Calculated properties

amorphous Zn65Sn35 oxide by r²SCAN with HSE06's shift (remark: a learned potential made the glass) -> n (λ = 633 nm) 2.069